Computed values

| compound | symmetry | functional | remark | result |
|---|---|---|---|---|
| rhombohedral Mg$_2$VSbO$_6$ | R3 | r2SCAN+U | - | max. atomic moment 1.53 μ_B; magnetization 0.00 T; energy change from FM to the most stable non-FM ordering -2 meV per magnetic atom |
| triclinic Cr$_8$O$_{21}$ | P-1 | r2SCAN+U | - | max. atomic moment 2.27 μ_B; magnetization 0.00 T; energy change from FM to the most stable non-FM ordering -15 meV per magnetic atom |
| monoclinic MoNiIrSi$_2$ | P2$_1$/m | r2SCAN | the magnetic order is undecided | max. atomic moment 0.17 μ_B; magnetization 0.00 T; abs((N_↑ − N_↓)/(N_↑ + N_↓)) at E$_F$ 0.00 %; energy change from FM to the most stable non-FM ordering -1 meV per magnetic atom |
| triclinic GeV$_2$S$_7$ | P1 | r2SCAN+rVV10 | the magnetic order is undecided | max. atomic moment 0.92 μ_B; magnetization 0.04 T; energy change from FM to the most stable non-FM ordering -1 meV per magnetic atom |
| Ba2SrCaV2W2O12 | R-3 | HSE06 | - | max. atomic moment 2.06 μ_B; magnetization 0.00 T |
| rhombohedral FeSeF$_7$ | R3c | r2SCAN+U+rVV10 | - | max. atomic moment 4.07 μ_B; magnetization 0.00 T; energy change from FM to the most stable non-FM ordering -85 meV per magnetic atom |
| monoclinic KCr$_3$S$_5$ | C2/m | r2SCAN | - | max. atomic moment 2.77 μ_B; magnetization 0.00 T; energy change from FM to the most stable non-FM ordering -17 meV per magnetic atom |
| Fe2NiB | I-4 | r2SCAN | - | max. atomic moment 2.70 μ_B; magnetization 1.68 T; abs((N_↑ − N_↓)/(N_↑ + N_↓)) at E$_F$ 53 %; energy change from FM to the most stable non-FM ordering 78 meV per magnetic atom |
| monoclinic CuSc$_2$O$_4$ | C2/c | r2SCAN+rVV10 | - | max. atomic moment 0.62 μ_B; magnetization 0.00 T; energy change from FM to the most stable non-FM ordering -5 meV per magnetic atom |
| orthorhombic CaLaGaP | Cmcm | SCAN | the magnetic order is undecided | max. atomic moment 0.03 μ_B; magnetization 0.02 T; abs((N_↑ − N_↓)/(N_↑ + N_↓)) at E$_F$ 28 % |
| MgWAg2 | Fm-3m | r2SCAN | - | max. atomic moment 1.67 μ_B; magnetization 0.00 T; abs((N_↑ − N_↓)/(N_↑ + N_↓)) at E$_F$ 0.00 %; energy change from FM to the most stable non-FM ordering -22 meV per magnetic atom |
| rhombohedral Mn$_2$Ti$_3$N$_5$ | R-3m | r2SCAN | - | max. atomic moment 3.89 μ_B; magnetization 0.00 T; abs((N_↑ − N_↓)/(N_↑ + N_↓)) at E$_F$ 0.00 %; energy change from FM to the most stable non-FM ordering -45 meV per magnetic atom |
| Zr2Fe2In | Cmmm | r2SCAN | the magnetic order is undecided | max. atomic moment 2.26 μ_B; magnetization 0.00 T; abs((N_↑ − N_↓)/(N_↑ + N_↓)) at E$_F$ 0.00 %; energy change from FM to the most stable non-FM ordering 0.0 meV per magnetic atom |
| PbTi4Ge6MoF32 | Pm | r2SCAN+U+rVV10 | the magnetic order is undecided | max. atomic moment 2.23 μ_B; magnetization 0.07 T; energy change from FM to the most stable non-FM ordering 0.0 meV per magnetic atom |
| RbRuS2 | C2/c | r2SCAN | - | max. atomic moment 0.79 μ_B; magnetization 0.00 T; energy change from FM to the most stable non-FM ordering -24 meV per magnetic atom |
| Cu2MnSe4 | Imma | r2SCAN | - | max. atomic moment 3.30 μ_B; magnetization 0.23 T; abs((N_↑ − N_↓)/(N_↑ + N_↓)) at E$_F$ 30 %; energy change from FM to the most stable non-FM ordering 12 meV per magnetic atom |
| hexagonal Mg$_4$NiO$_5$ | P6$_3$/mmc | r2SCAN+U | - | max. atomic moment 1.67 μ_B; magnetization 0.00 T; energy change from FM to the most stable non-FM ordering -41 meV per magnetic atom |
| LaYIn4 | Pmma | r2SCAN | the magnetic order is undecided | max. atomic moment 0.09 μ_B; magnetization 0.03 T; abs((N_↑ − N_↓)/(N_↑ + N_↓)) at E$_F$ 6 %; energy change from FM to the most stable non-FM ordering 2 meV per magnetic atom |
| Li2Ni3F8 | P4332 | r2SCAN | - | max. atomic moment 1.71 μ_B; magnetization 0.48 T; energy change from FM to the most stable non-FM ordering 1 meV per magnetic atom |
| rhombohedral NiRh$_3$SbO$_8$ | R-3m | r2SCAN+U | - | max. atomic moment 1.73 μ_B; magnetization 0.00 T; energy change from FM to the most stable non-FM ordering -6 meV per magnetic atom |
| rhombohedral Pu$_2$Ir$_3$Ge | R-3m | r2SCAN | the magnetic order is undecided | max. atomic moment 4.74 μ_B; magnetization 1.07 T; abs((N_↑ − N_↓)/(N_↑ + N_↓)) at E$_F$ 59 % |
| triclinic CuCd$_3$(O$_2$)$_4$ | P-1 | r2SCAN+U | - | max. atomic moment 0.61 μ_B; magnetization 0.00 T; energy change from FM to the most stable non-FM ordering -38 meV per magnetic atom |
| orthorhombic Gd$_3$RuO$_7$ | Cmc2$_1$ | r2SCAN | the magnetic order is undecided | max. atomic moment 6.87 μ_B; magnetization 0.56 T; energy change from FM to the most stable non-FM ordering -12 meV per magnetic atom |
| trigonal K$_2$MoF$_6$ | P-3m1 | r2SCAN+U | the magnetic order is undecided | max. atomic moment 1.11 μ_B; magnetization 0.17 T; energy change from FM to the most stable non-FM ordering 0.0 meV per magnetic atom |